First-principles data

WMoTe2Se2 (P3m1) by r2SCAN + SOC => valence-band spin splitting 430 meV, spin-splitting energy ΔE (CB) 18 meV
Ba-Sr-Ag-Al compound BaSrAg₅Al₅ (Amm2) by DFT-r2SCAN => mean atomic volume 22 Å^3/atom